When K2U2O7 [P21/c] is calculated with r²SCAN, the electrons per atom (filled shells, O 2p) is 4.5 and the band centre from the valence band top (filled shells, O 2p) is -2.42 eV.
We ran r²SCAN on Ca5Cu4Mg [C2/m, monoclinic] and found that its electrons per atom (filled shells, Cu 3d) is 9.9 and its band centre from the Fermi level (filled shells, Cu 3d) is -3.11 eV.